We ran r2SCAN+rVV10 on TlBaPb2Cl8 (Pmmm) and found that its magnetic moment is 0.00 μB/atom.
We ran r2SCAN+rVV10 on K2LiAlAs2 (Ibam) and found that its magnetic moment is 0.00 μB/atom.
When FePd7Be8 (Fd-3m) is calculated with r2SCAN, the magnetic moment is 0.00 μB/atom.
When Ce3MnAlS7 (P63) is calculated with r2SCAN, the magnetic moment is 0.00 μB/atom.
We ran r2SCAN on rhombohedral lithium niobate (R3c) and found that its magnetic moment is 0.00 μB/atom.
We ran PBEsol on SnV3C2Ge2 (Pmm2) and found that its magnetic moment is 0.15 μB/atom.
When YRhGaSb3 (Cmcm) is calculated with r2SCAN+rVV10, the magnetic moment is 0.00 μB/atom.
When Cs2Sn2Se3 (P213) is calculated with r2SCAN, the magnetic moment is 0.00 μB/atom.
We ran r2SCAN+U+rVV10 on GaTiSnCl6 (C2) and found that its magnetic moment is 0.11 μB/atom.
We ran r2SCAN on NaNi4S2 (Cmmm) and found that its magnetic moment is 0.00 μB/atom.
When LaMgGaTe4 (I-4) is calculated with r2SCAN+rVV10, the magnetic moment is 0.00 μB/atom.
We ran LDA on MnPt2Al (Cmmm) (remark: not the ground state) and found that its magnetic moment is 0.95 μB/atom.